Cl2SZn2 [P-3m1] was studied in PBEsol+D3, where its conventional cell volume equals 91.67 Å³, its number of atoms in the cell equals 5 and its volume per atom equals 18.33 Å³. Nb2S8WZr [Pmm2] was studied in GFN1-xTB (tight binding) (remark: doubtful: it relaxed to a cell whose proportions differ from the given one's by over 8%), where its conventional cell volume equals 211.9 Å³, its number of atoms in the cell equals 12 and its volume per atom equals 17.66 Å³.